Simulation summary

r²SCAN predicts that tetragonal GaHf2Pt2Sb (I-42d) has a quadrupole coupling size (Ga) of 3.26 MHz, a highest NQR line (Ga) of 1.63 MHz, a field gradient Vzz (Sb) of 1.63 ×10²¹ V/m², a field gradient's asymmetry (Sb) of 0.00, a quadrupole coupling size (Sb) of 21.4 MHz and a highest NQR line (Sb) of 6.42 MHz. r²SCAN gives orthorhombic BaGe2N2O2 (Pbcn) a quadrupole coupling size (Ge) of 25.0 MHz, a highest NQR line (Ge) of 4.13 MHz, a field gradient Vzz (O) of 8.07 ×10²¹ V/m², a field gradient's asymmetry (O) of 0.15, a quadrupole coupling size (O) of 4.99 MHz and a highest NQR line (O) of 1.49 MHz.